Q: What does r2SCAN+rVV10, quasi-harmonic to first order, at constant pressure, with the electrons' part, if any give for Bi1 Ca1 Zr1 (P4/nmm, no. 129)?
A: The heat capacity at constant pressure at 300 K (r2SCAN) is 73.5 J/(mol K).

Task: estimate the r2SCAN+rVV10 result for amorphous Al94Zr6 oxynitride with 12% N (remark: a learned potential made the glass).
Answer: S_vib(300 K) 1.59 k_B per atom and zero-point energy 90.1 meV per atom

Task: estimate the DFT (r2SCAN) result for Ga1 N1 Sc1 Ti2 (P4/mmm, no. 123).
Answer: convex hull distance ΔE_hull 103 meV per atom, cohesive energy 5.32 eV per atom, electronic density of states at the Fermi level N(E_F) 0.65 per eV per atom, γ_bare 7.65 mJ/(mol K²) and mass density 5.08 g/cm³

Q: What does DFT (r2SCAN) give for N2 P1 U1 Zr1 (P3m1, no. 156)?
A: The convex hull distance ΔE_hull is 16 meV per atom, the cohesive energy is 6.42 eV per atom, the electronic density of states at the Fermi level N(E_F) is 0.18 per eV per atom, the γ_bare is 2.10 mJ/(mol K²), the mass density is 8.33 g/cm³ and the spin-orbit-corrected formation energy per atom is -1.631 eV per atom.

Task: estimate the DFT (r2SCAN) result for Al1 Ca1 Si2 (P-3m1, no. 164).
Answer: convex hull distance ΔE_hull 25 meV per atom, cohesive energy 4.11 eV per atom, electronic density of states at the Fermi level N(E_F) 0.16 per eV per atom, γ_bare 1.48 mJ/(mol K²) and mass density 2.43 g/cm³

Q: What does PBEsol+DMFT give for Au1 V1 (P4/nmm, no. 129) (at 4 gigapascals)?
A: The Sommerfeld constant is 15.796 mJ/(mol K²).

Task: estimate the DFT (r2SCAN) result for Ga1 Sb6 Ti10 (P-31m, no. 162).
Answer: convex hull distance ΔE_hull 6 meV per atom, cohesive energy 4.41 eV per atom, electronic density of states at the Fermi level N(E_F) 0.65 per eV per atom, γ_bare 26.2 mJ/(mol K²), mass density 6.81 g/cm³ and spin-orbit-corrected formation energy per atom -0.588 eV per atom

Q: What does PBEsol+DMFT give for WPd4 (I4/m)?
A: The Sommerfeld constant is 9.735 mJ/(mol K²).